Simulation summary

Br4 Cr1 Rb2 (P2_1/c) was studied in r2SCAN+rVV10, where its cell volume equals 478.2 Å³ and its number of atoms in the cell equals 14.